Crystal & Space group & System & Method & Result \\
\hline
orthorhombic SrSn$_2$Se$_3$ & Immm, orthorhombic & -1.2% uniaxial strain along [010] & HSE06 hybrid DFT & d$_{max}$ from Se to its first coordination shell 3.115 Å; mean transverse normal strain 0.142 % \\
monoclinic Ta$_2$Se$_3$ & P2$_1$/m, monoclinic & +1.5% biaxial strain in the (100) plane & r2SCAN meta-GGA & d$_{max}$ from Se to its first coordination shell 3.142 Å; lattice strain Δd/d$_0$ of the (100) planes -0.782 % \\